Computed values

- HfTiBi (Pnma): r2SCAN meta-GGA unit cell volume 258.0 Å³, number of atoms in the cell 12
- RuCu3Ni5 (Imm2): DFT (PBEsol) unit cell volume (Z = 2) 199.5 Å³